DFT results

With HSE06, we obtain for CrTa7 in No. 139 a theoretical band gap of 0.00 eV. With G0W0 from r2SCAN+U with spin-orbit coupling, we obtain for Ni4SrO8 in No. 166 (start: r²SCAN+U) a splitting of the conduction edge between the spins by G0W0 from r2SCAN+U with spin-orbit coupling of 0.00 eV. When GaAsO4 (hexagonal, P3121) is measured, the density is 4.2 g/cm³. With r²SCAN, we obtain for gallium arsenate in No. 20 a shear modulus of 20.9 GPa, a Young's modulus of 45.6 GPa, a Poisson ratio of 0.09, a density of 3.90 g/cm³, a hydrostatic bulk modulus of 18.6 GPa and a universal anisotropy index of 1.8. With r²SCAN, we obtain for In3Ir12WB2 in No. 115 (remark: with spin-orbit coupling) an energy above competing phases of 33 meV/atom. Calculations on IrPt5 in C2/m (at 12 GPa) with OFR2 yield a density of states within about 0.2 eV of the Fermi level of 1.499 states/eV per atom. With r²SCAN, we obtain for cesium metatitanate in No. 63 a hole mass (along a) of 7.4 m_e, a hole mass (along b) of 10 m_e and a hole mass (along c) of 11 m_e. Calculations on Ba3Rh(BO3)3 in R-3 with r²SCAN yield a shear modulus of 43.2 GPa, a Young's modulus of 113 GPa, a Poisson ratio of 0.30, a density of 5.42 g/cm³, a hydrostatic bulk modulus of 93.1 GPa and a universal anisotropy index of 0.47. With r2SCAN+D3(BJ), we obtain for InSc3Cd2O8 in No. 166 a lowest optical phonon at the zone centre (negative if imaginary) of 105.5 cm⁻¹, a mean electronic relative permittivity of 4.188, a long-wavelength refractive index (mean over directions) of 2.046 and a birefringence (extraordinary less ordinary index) of 0.005.